Computed values

Within DFT-r2SCAN, Sc6Al2C in Fm-3m is found to have a wavelength of the reflectance dip of 470 nm and a minimum reflectance of the dip of 43 %.

trigonal TiRu3Be8 in P3m1 was studied in DFT-r2SCAN, where its wavelength of the reflectance dip equals 730 nm and its minimum reflectance of the dip equals 54 %.

tetragonal Ag6Al in I4/mmm was studied in DFT-r2SCAN, where its wavelength of the reflectance dip equals 610 nm and its minimum reflectance of the dip equals 68 %.

monoclinic InHf5S8 in C2/m was studied in DFT-r2SCAN, where its wavelength of the reflectance dip equals 510 nm and its minimum reflectance of the dip equals 21 %.

Within DFT-r2SCAN, rhombohedral Ca2Y2Pt3 in R-3m is found to have a wavelength of the reflectance dip of 660 nm and a minimum reflectance of the dip of 47 %.

monoclinic Y4PdPSe2 in P2/m was studied in DFT-r2SCAN, where its wavelength of the reflectance dip equals 630 nm and its minimum reflectance of the dip equals 19 %.

tetragonal YPd6Cu in P4/mmm was studied in DFT-r2SCAN, where its wavelength of the reflectance dip equals 530 nm and its minimum reflectance of the dip equals 47 %.

Within DFT-r2SCAN, tetragonal YCu6Si2 in P4/mmm is found to have a wavelength of the reflectance dip of 430 nm and a minimum reflectance of the dip of 45 %.

orthorhombic NbVNiRh in Pmmm was studied in DFT-r2SCAN, where its wavelength of the reflectance dip equals 400 nm and its minimum reflectance of the dip equals 56 %.

monoclinic TiNb5C6 in C2/m was studied in DFT-r2SCAN, where its wavelength of the reflectance dip equals 500 nm and its minimum reflectance of the dip equals 34 %.

Within DFT-r2SCAN, CeCm4O10 in I4/mmm is found to have a wavelength of the reflectance dip of 440 nm and a minimum reflectance of the dip of 16 %.

SrAgIn3 in Cmcm was studied in DFT-r2SCAN, where its wavelength of the reflectance dip equals 530 nm and its minimum reflectance of the dip equals 55 %.